DFT results

ScVB4 (Pmmm) by r²SCAN → total magnetic moment per atom 0.00 μB per atom
zirconium diiodide (Pnma) by r2SCAN+rVV10 → total magnetic moment per atom 0.00 μB per atom
NaTcO(AsO4) (Pnma) by r²SCAN → total magnetic moment per atom 0.00 μB per atom
Pb3PdO4 (P4mm) by HSE06+D3 → total magnetic moment per atom 0.00 μB per atom
magnesium orthotitanate (P4122) by r2SCANh → total magnetic moment per atom 0.00 μB per atom
PbLu2TiO6 (P21/m) by r²SCAN → total magnetic moment per atom 0.00 μB per atom
BeNbF6 (C2/m) by r2SCAN+rVV10 (remark: the magnetic order is undecided) → total magnetic moment per atom 0.00 μB per atom
HfFeSi (Pnma) by r2SCAN+rVV10 → total magnetic moment per atom 0.67 μB per atom
Ca2Cr2O5 (Ima2) by r2SCAN+U → total magnetic moment per atom 0.00 μB per atom
Mn3Ag2Cu5 (P4/mmm), (001)-plane biaxial strain: +1.6%, cell clamped out of plane by PBEsol → total magnetic moment per atom 1.11 μB per atom
RbPdH3 (I4/mcm) by r²SCAN → total magnetic moment per atom 0.00 μB per atom
CsNa2Pb2Cl7 (I4/mmm) by PBEsol → total magnetic moment per atom 0.00 μB per atom
VNi4Si (Pmn21) by r²SCAN → total magnetic moment per atom 0.14 μB per atom
Nb3C14Te6 (P-6) by r2SCAN+rVV10 (remark: the magnetic order is undecided) → total magnetic moment per atom 0.13 μB per atom
CaLu2H4O2 (Imm2) by r²SCAN → total magnetic moment per atom 0.00 μB per atom
Tl2Pd5Se6 (P-3m1) by PBEsol → total magnetic moment per atom 0.00 μB per atom